Cs₂SrCu₂Cl₆ (space group C2/m) was studied in r2SCAN+rVV10, where its electron mass (along b) equals 0.42 m_e, its electron mass (at 2° from a) equals 0.48 m_e and its electron mass (at 2° from the normal to the ab plane) equals 0.58 m_e.
Within DFT-r2SCAN, K₂GaB₅O₁₀·4H₂O (space group C222₁) is found to have an electron mass (along b) of 0.56 m_e, an electron mass (along a) of 0.58 m_e and an electron mass (along c) of 0.62 m_e.
Within DFT-r2SCAN, SrBi₄Ti₄O₁₅ (space group Cmc2₁) is found to have an electron mass (along c) of 1.1 m_e and an electron mass (along b) of 1.4 m_e.
Within r2SCAN+rVV10, Tl₂ReOCl₅ (space group I4mm) is found to have an electron mass (in the ab plane) of 2.3 m_e and an electron mass (along c) of 2.1 m_e.
NaCuThSe3 (space group Cmcm) was studied in r2SCAN+rVV10, where its electron mass (along a) equals 0.68 m_e, its electron mass (along b) equals 1.1 m_e and its electron mass (along c) equals 2.4 m_e.
K₂PmDyS₄ (space group P2/m) was studied in r2SCAN+rVV10, where its electron mass (along b) equals 0.51 m_e, its electron mass (at 2° from a) equals 0.54 m_e and its electron mass (at 2° from the normal to the ab plane) equals 0.77 m_e.
KCuHfSe₂S (space group Cmcm) was studied in DFT-r2SCAN, where its electron mass (along a) equals 0.22 m_e, its electron mass (along c) equals 3.1 m_e and its electron mass (along b) equals 6.4 m_e.
CuGaZrS₃ (space group Cmcm) was studied in DFT-r2SCAN, where its electron mass (along a) equals 0.29 m_e, its electron mass (along c) equals 6.3 m_e and its electron mass (along b) equals 6.8 m_e.
Within DFT-r2SCAN, PuNbO₄ (space group C2/c) is found to have an electron mass (at 18° from the normal to the bc plane) of 4.3 m_e, an electron mass (along b) of 6.1 m_e and an electron mass (at 18° from c) of 7.8 m_e.
Within DFT-r2SCAN, In2GeF6 (space group P-3m1) is found to have an electron mass (in the ab plane) of 0.46 m_e and an electron mass (along c) of 0.73 m_e.
Within r2SCAN+U, alpha-Mn₂V₂O₇ is found to have an electron mass (at 11° from [01−1]) of 3.5 m_e, an electron mass (at 28° from [1−10]) of 9.1 m_e and an electron mass (at 19° from [111]) of 18 m_e.
RbK₂InCl₆ (space group R3) was studied in r2SCAN+rVV10, where its electron mass (in the ab plane) equals 0.86 m_e and its electron mass (along c) equals 0.77 m_e.
Within r2SCAN+rVV10, H₂TeCl₆ (space group C2/c) is found to have an electron mass (along b) of 4.2 m_e, an electron mass (at 25° from [101]) of 4.7 m_e and an electron mass (at 12° from [10−1]) of 5.0 m_e.
Rb₃DyTm₂O₆ (space group C2/m) was studied in DFT-r2SCAN, where its electron mass (along a) equals 0.54 m_e, its electron mass (along b) equals 0.54 m_e and its electron mass (normal to the ab plane) equals 0.65 m_e.
Within r2SCAN+rVV10, TlPb2Br5 (space group I4/mcm) is found to have an electron mass (in the ab plane) of 0.50 m_e and an electron mass (along c) of 4.5 m_e.
YInSeS (space group P6̄m2) was studied in r2SCAN+rVV10, where its electron mass (in the ab plane) equals 0.52 m_e and its electron mass (along c) equals 0.78 m_e.
Within r2SCAN+rVV10, TlNdTe₂ (space group R3̄m) is found to have an electron mass (in the ab plane) of 0.40 m_e and an electron mass (along c) of 3.3 m_e.
Within r2SCAN+rVV10, AgAuF₄ (space group C2/c) is found to have an electron mass (at 15° from [101]) of 6.4 m_e, an electron mass (along b) of 20 m_e and an electron mass (at 21° from [10−1]) of 34 m_e.
Rb5I3Br2 (space group C2/m) was studied in r2SCAN+rVV10, where its electron mass (along c) equals 0.36 m_e, its electron mass (normal to the bc plane) equals 0.37 m_e and its electron mass (along b) equals 0.37 m_e.
Within r2SCAN+rVV10, AgTaS3 (space group P21/m) is found to have an electron mass (along b) of 0.31 m_e, an electron mass (at 2° from a) of 0.38 m_e and an electron mass (at 2° from the normal to the ab plane) of 2.9 m_e.
Within DFT-r2SCAN, Ra₃CdTa₂O₉ (space group P3̄m1) is found to have an electron mass (in the ab plane) of 1.1 m_e and an electron mass (along c) of 5.5 m_e.
Y₅AgS₈ (space group I4̄) was studied in DFT-r2SCAN, where its electron mass (in the ab plane) equals 1.2 m_e and its electron mass (along c) equals 1.5 m_e.
Mn3(SeO3)3·H2O (space group P-1) was studied in r2SCAN+U, where its electron mass (at 15° from a) equals 5.4 m_e, its electron mass (at 8° from [01−1]) equals 36 m_e and its electron mass (at 13° from [1−1−1]) equals 37 m_e.
Within r2SCAN+U, Li₂Fe(AsO₄)(CO₃) (space group P2₁/m) is found to have an electron mass (along a) of 3.4 m_e.
CsPuBS₄ (space group P1̄) was studied in DFT-r2SCAN, where its electron mass (at 2° from a) equals 19 m_e and its electron mass (at 3° from the normal to the ac plane) equals 33 m_e.
W₂Se₃S (space group P6̄m2) was studied in r2SCAN+rVV10, where its electron mass (in the ab plane) equals 0.29 m_e.
Within r2SCAN+rVV10, C₆H₁₄N₈O₄ (space group P2₁/c) is found to have an electron mass (along a) of 1.3 m_e.
Within DFT-r2SCAN, Cd₂SiF₈ (space group C2/m) is found to have an electron mass (at 20° from the normal to the ab plane) of 0.51 m_e, an electron mass (at 4° from [10−1]) of 0.52 m_e and an electron mass (along b) of 0.57 m_e.
Within r2SCAN+rVV10, KCdICl2 (space group Cmcm) is found to have an electron mass (along a) of 0.34 m_e, an electron mass (along c) of 0.38 m_e and an electron mass (along b) of 0.64 m_e.
Within DFT-r2SCAN, Cs₂Bi₂Al₂O₇ (space group P3̄m1) is found to have an electron mass (in the ab plane) of 0.62 m_e and an electron mass (along c) of 1.6 m_e.
SrCuZn₂F₈ (space group Cmmm) was studied in DFT-r2SCAN, where its electron mass (along a) equals 31 m_e and its electron mass (along c) equals 35 m_e.
Within r2SCAN+rVV10, Rb2BiPuS4 (space group P2/m) is found to have an electron mass (along b) of 24 m_e and an electron mass (at 3° from [101]) of 28 m_e.